{"formula": "Ruddlesden–Popper Sr3Ti2O7", "sg": "I4/mmm, No. 139", "xc": "G0W0 from r2SCAN", "G0W0 Fermi surface complexity factor for electrons": 3.3, "electron effective mass m* from single-shot GW along the axis of smallest mass [m_0]": 0.45, "assured electron complexity factor (G0W0)": 3.3, "assured G0W0 electron DOS effective mass [m_0]": 1.47}